K0.5Ag0.5TaO3–SrSnO3 heterointerface (substrate: K0.5Ag0.5TaO3(001)) by a dielectric-dependent hybrid + spin-orbit coupling (remark: this method failed a lab check: barrier for electrons) -> E_c(SrSnO3) - E_c(K0.5Ag0.5TaO3) 0.150 eV
K0.5Ag0.5NbO3–BaTiO3 heterointerface (substrate: BiScO3(001)) by a dielectric-dependent hybrid + spin-orbit coupling (remark: this method failed a lab check: barrier for electrons) -> E_c(BaTiO3) - E_c(K0.5Ag0.5NbO3) 0.341 eV
In0.5Al0.1875Ga0.3125As–In0.1875Al0.8125As0.75Sb0.25 heterointerface (substrate: InP(001)) by HSE06 + spin-orbit coupling -> E_c(In0.1875Al0.8125As0.75Sb0.25) - E_c(In0.5Al0.1875Ga0.3125As) 0.706 eV, E_v(In0.5Al0.1875Ga0.3125As) - E_v(In0.1875Al0.8125As0.75Sb0.25) -0.00571 eV, calculated E_g(In0.5Al0.1875Ga0.3125As) 0.931 eV, calculated E_g(In0.1875Al0.8125As0.75Sb0.25) 1.63 eV
In0.6875Al0.25Ga0.0625As–InP heterointerface (substrate: InP(001)) by HSE06 + spin-orbit coupling -> E_c(InP) - E_c(In0.6875Al0.25Ga0.0625As) 0.124 eV, E_v(In0.6875Al0.25Ga0.0625As) - E_v(InP) 0.349 eV, calculated E_g(In0.6875Al0.25Ga0.0625As) 0.911 eV, calculated E_g(InP) 1.384 eV
β-Al0.75Ga1.25O3/β-Al1.5In0.5O3 on β-Al0.75Ga1.25O3(001) by a dielectric-dependent hybrid + spin-orbit coupling -> E_c(β-Al1.5In0.5O3) - E_c(β-Al0.75Ga1.25O3) 0.111 eV, calculated E_g(β-Al0.75Ga1.25O3) 5.937 eV, calculated E_g(β-Al1.5In0.5O3) 6.148 eV
β-(Al0.25Ga0.75)2O3–β-(Al0.625Ga0.375)2O3 heterointerface (substrate: β-Al1.25In0.25Ga0.5O3(−201)) by a dielectric-dependent hybrid + spin-orbit coupling -> E_c(β-(Al0.625Ga0.375)2O3) - E_c(β-(Al0.25Ga0.75)2O3) 0.717 eV, calculated E_g(β-(Al0.25Ga0.75)2O3) 5.535 eV, calculated E_g(β-(Al0.625Ga0.375)2O3) 6.499 eV
In0.75Ga0.25As/In0.5625Al0.4375As on InP(001) by HSE06 + spin-orbit coupling -> E_c(In0.5625Al0.4375As) - E_c(In0.75Ga0.25As) 0.558 eV, E_v(In0.75Ga0.25As) - E_v(In0.5625Al0.4375As) 0.287 eV, calculated E_g(In0.75Ga0.25As) 0.448 eV, calculated E_g(In0.5625Al0.4375As) 1.293 eV
Si0.84375Ge0.15625/Si0.96875Sn0.03125 on Si0.25Ge0.75(110) by HSE06 + spin-orbit coupling -> E_c(Si0.96875Sn0.03125) - E_c(Si0.84375Ge0.15625) -0.046 eV, E_v(Si0.84375Ge0.15625) - E_v(Si0.96875Sn0.03125) 0.027 eV, calculated E_g(Si0.84375Ge0.15625) 0.907 eV, calculated E_g(Si0.96875Sn0.03125) 0.888 eV
In0.5Ga0.5As0.5P0.5–AlAs heterointerface (substrate: GaAs(001)) by HSE06 + spin-orbit coupling -> E_c(AlAs) - E_c(In0.5Ga0.5As0.5P0.5) 0.212 eV, E_v(In0.5Ga0.5As0.5P0.5) - E_v(AlAs) 0.440 eV, calculated E_g(In0.5Ga0.5As0.5P0.5) 1.32 eV, calculated E_g(AlAs) 1.97 eV
Hg0.5625Mg0.4375Se0.125Te0.875–CdTe heterointerface (substrate: CdTe(001)) by HSE06 + spin-orbit coupling -> E_c(CdTe) - E_c(Hg0.5625Mg0.4375Se0.125Te0.875) 0.388 eV, E_v(Hg0.5625Mg0.4375Se0.125Te0.875) - E_v(CdTe) 0.020 eV, calculated E_g(Hg0.5625Mg0.4375Se0.125Te0.875) 0.858 eV, calculated E_g(CdTe) 1.266 eV
SiGe (Ge fraction 0.21875)–SiGe (Ge fraction 0.34375) heterointerface (substrate: Si0.75Ge0.25(110)) by HSE06 + spin-orbit coupling -> E_c(Si0.65625Ge0.34375) - E_c(Si0.78125Ge0.21875) 0.050 eV, E_v(Si0.78125Ge0.21875) - E_v(Si0.65625Ge0.34375) -0.124 eV, calculated E_g(Si0.78125Ge0.21875) 1.049 eV, calculated E_g(Si0.65625Ge0.34375) 0.975 eV
CdTe/Cd0.875Mg0.125Se0.375Te0.625 on CdTe(001) by HSE06 + spin-orbit coupling -> E_c(Cd0.875Mg0.125Se0.375Te0.625) - E_c(CdTe) -0.207 eV, E_v(CdTe) - E_v(Cd0.875Mg0.125Se0.375Te0.625) 0.174 eV, calculated E_g(CdTe) 1.27 eV, calculated E_g(Cd0.875Mg0.125Se0.375Te0.625) 1.23 eV
AlSb–AlGaSb (Al fraction 0.1875) heterointerface (substrate: InP0.6875Sb0.3125(001)) by HSE06 + spin-orbit coupling -> E_c(Al0.1875Ga0.8125Sb) - E_c(AlSb) -0.242 eV, E_v(AlSb) - E_v(Al0.1875Ga0.8125Sb) -0.367 eV, calculated E_g(AlSb) 1.419 eV, calculated E_g(Al0.1875Ga0.8125Sb) 0.810 eV
MgSe–MgSTe (Te fraction 0.4375) heterointerface (substrate: InP(110)) by HSE06 + spin-orbit coupling -> E_c(MgS0.5625Te0.4375) - E_c(MgSe) 0.217 eV, E_v(MgSe) - E_v(MgS0.5625Te0.4375) -0.933 eV, calculated E_g(MgSe) 3.533 eV, calculated E_g(MgS0.5625Te0.4375) 2.817 eV
Al0.0625Ga0.9375N/AlN on Al0.625Ga0.375N(0001) by HSE06 + spin-orbit coupling -> E_c(AlN) - E_c(Al0.0625Ga0.9375N) 1.322 eV, calculated E_g(Al0.0625Ga0.9375N) 3.427 eV, calculated E_g(AlN) 5.426 eV
InAs0.875Sb0.125/In0.625Al0.375As on InAs0.625P0.375(001) by HSE06 + spin-orbit coupling -> E_c(In0.625Al0.375As) - E_c(InAs0.875Sb0.125) 0.485 eV, E_v(InAs0.875Sb0.125) - E_v(In0.625Al0.375As) 0.368 eV, calculated E_g(InAs0.875Sb0.125) 0.138 eV, calculated E_g(In0.625Al0.375As) 0.990 eV
Hg0.0625Zn0.9375S0.75Se0.25–ZnS heterointerface (substrate: ZnS(001)) by HSE06 + spin-orbit coupling -> E_c(ZnS) - E_c(Hg0.0625Zn0.9375S0.75Se0.25) 0.299 eV, E_v(Hg0.0625Zn0.9375S0.75Se0.25) - E_v(ZnS) 0.384 eV, calculated E_g(Hg0.0625Zn0.9375S0.75Se0.25) 2.705 eV, calculated E_g(ZnS) 3.388 eV
Si0.5Ge0.5/Si0.75Ge0.25 on Si0.5Ge0.5(001) by HSE06 + spin-orbit coupling -> E_c(Si0.75Ge0.25) - E_c(Si0.5Ge0.5) -0.240 eV, E_v(Si0.5Ge0.5) - E_v(Si0.75Ge0.25) 0.141 eV, calculated E_g(Si0.5Ge0.5) 0.968 eV, calculated E_g(Si0.75Ge0.25) 0.869 eV
Al0.25Ga0.75As0.875P0.125/Al0.4375Ga0.5625As0.75P0.25 on GaAs(001) by HSE06 + spin-orbit coupling -> E_c(Al0.4375Ga0.5625As0.75P0.25) - E_c(Al0.25Ga0.75As0.875P0.125) 0.024 eV, E_v(Al0.25Ga0.75As0.875P0.125) - E_v(Al0.4375Ga0.5625As0.75P0.25) 0.153 eV, calculated E_g(Al0.25Ga0.75As0.875P0.125) 1.717 eV, calculated E_g(Al0.4375Ga0.5625As0.75P0.25) 1.894 eV
β-Ga2O3–β-(In0.125Ga0.875)2O3 heterointerface (substrate: β-Ga2O3(−201)) by a dielectric-dependent hybrid + spin-orbit coupling -> E_c(β-(In0.125Ga0.875)2O3) - E_c(β-Ga2O3) -0.0345 eV, calculated E_g(β-Ga2O3) 5.05 eV, calculated E_g(β-(In0.125Ga0.875)2O3) 4.87 eV
Ba0.5Sr0.5HfO3–PbHfO3 heterointerface (substrate: PbHfO3(001)) by a dielectric-dependent hybrid + spin-orbit coupling (remark: this method failed a lab check: barrier for electrons) -> E_c(PbHfO3) - E_c(Ba0.5Sr0.5HfO3) -1.373 eV
β-(Al0.375Ga0.625)2O3–β-AlIn0.5Ga0.5O3 heterointerface (substrate: β-Ga2O3(001)) by a dielectric-dependent hybrid + spin-orbit coupling -> E_c(β-AlIn0.5Ga0.5O3) - E_c(β-(Al0.375Ga0.625)2O3) -0.455 eV, calculated E_g(β-(Al0.375Ga0.625)2O3) 5.714 eV, calculated E_g(β-AlIn0.5Ga0.5O3) 5.142 eV
β-Al0.5In0.5GaO3–β-(In0.125Ga0.875)2O3 heterointerface (substrate: β-Ga2O3(010)) by a dielectric-dependent hybrid + spin-orbit coupling -> E_c(β-(In0.125Ga0.875)2O3) - E_c(β-Al0.5In0.5GaO3) -0.102 eV, calculated E_g(β-Al0.5In0.5GaO3) 4.691 eV, calculated E_g(β-(In0.125Ga0.875)2O3) 4.846 eV
InGaP (In fraction 0.125)–AlAsP (P fraction 0.1875) heterointerface (substrate: AlP0.875Sb0.125(110)) by HSE06 + spin-orbit coupling -> E_c(AlAs0.8125P0.1875) - E_c(In0.125Ga0.875P) -0.451 eV, E_v(In0.125Ga0.875P) - E_v(AlAs0.8125P0.1875) 0.116 eV, calculated E_g(In0.125Ga0.875P) 2.166 eV, calculated E_g(AlAs0.8125P0.1875) 1.830 eV
GaAsSb (Sb fraction 0.625)–In0.4375Al0.0625Ga0.5As heterointerface (substrate: In0.5625Ga0.4375As(001)) by HSE06 + spin-orbit coupling -> E_c(In0.4375Al0.0625Ga0.5As) - E_c(GaAs0.375Sb0.625) -0.411 eV, E_v(GaAs0.375Sb0.625) - E_v(In0.4375Al0.0625Ga0.5As) 0.501 eV, calculated E_g(GaAs0.375Sb0.625) 0.639 eV, calculated E_g(In0.4375Al0.0625Ga0.5As) 0.729 eV
InGaAs (In fraction 0.4375)–InGaP (In fraction 0.875) heterointerface (substrate: InP(001)) by HSE06 + spin-orbit coupling -> E_c(In0.875Ga0.125P) - E_c(In0.4375Ga0.5625As) 0.307 eV, E_v(In0.4375Ga0.5625As) - E_v(In0.875Ga0.125P) 0.410 eV, calculated E_g(In0.4375Ga0.5625As) 0.627 eV, calculated E_g(In0.875Ga0.125P) 1.345 eV
InAs–In0.125Al0.4375Ga0.4375As0.1875Sb0.8125 heterointerface (substrate: InP(001)) by HSE06 + spin-orbit coupling -> E_c(In0.125Al0.4375Ga0.4375As0.1875Sb0.8125) - E_c(InAs) 1.12 eV, E_v(InAs) - E_v(In0.125Al0.4375Ga0.4375As0.1875Sb0.8125) -0.421 eV, calculated E_g(InAs) 0.319 eV, calculated E_g(In0.125Al0.4375Ga0.4375As0.1875Sb0.8125) 1.02 eV
Zn0.1875Cd0.8125S/Ge on Ge(110) by HSE06 + spin-orbit coupling (remark: this method failed a lab check: barrier for electrons) -> E_c(Ge) - E_c(Zn0.1875Cd0.8125S) 0.381 eV
Cd0.9375Mg0.0625S0.875Te0.125–Zn0.1875Cd0.8125S0.375Se0.625 heterointerface (substrate: ZnS0.125Te0.875(001)) by HSE06 + spin-orbit coupling -> E_c(Zn0.1875Cd0.8125S0.375Se0.625) - E_c(Cd0.9375Mg0.0625S0.875Te0.125) -0.053 eV, E_v(Cd0.9375Mg0.0625S0.875Te0.125) - E_v(Zn0.1875Cd0.8125S0.375Se0.625) 0.015 eV, calculated E_g(Cd0.9375Mg0.0625S0.875Te0.125) 1.708 eV, calculated E_g(Zn0.1875Cd0.8125S0.375Se0.625) 1.670 eV
In0.4375Ga0.5625As/AlP on GaAs(001) by HSE06 + spin-orbit coupling -> E_c(AlP) - E_c(In0.4375Ga0.5625As) 0.0342 eV, E_v(In0.4375Ga0.5625As) - E_v(AlP) 1.09 eV, calculated E_g(In0.4375Ga0.5625As) 0.760 eV, calculated E_g(AlP) 1.89 eV
InAlP (In fraction 0.9375)–InGaAs (In fraction 0.5625) heterointerface (substrate: InP(110)) by HSE06 + spin-orbit coupling -> E_c(In0.5625Ga0.4375As) - E_c(In0.9375Al0.0625P) -0.379 eV, E_v(In0.9375Al0.0625P) - E_v(In0.5625Ga0.4375As) -0.481 eV, calculated E_g(In0.9375Al0.0625P) 1.468 eV, calculated E_g(In0.5625Ga0.4375As) 0.608 eV
LaScO3/Na0.5Ag0.5NbO3 on KNbO3(001) by a dielectric-dependent hybrid + spin-orbit coupling (remark: this method failed a lab check: barrier for electrons) -> E_c(Na0.5Ag0.5NbO3) - E_c(LaScO3) -3.069 eV